Calculated properties

HSE06 gives Pb16HgZr15O48 (space group P1) a magnetic moment of 0.00 μB per formula unit.

r2SCAN+rVV10 predicts that CrB-type ThCo has a M$_{tot}$ of 0.00 μB per formula unit.